Computed values

With r²SCAN+U, we obtain for NiZnMg₃₀O₃₂ [P4/mmm] a net spin moment of 0.03 μB/atom.
Calculations on a (110)-oriented film of RhNb₄Ta₃ (thickness ~9 Å, V replacing the outermost Nb atoms) with HISS yield a net spin moment of 0.69 μB/atom.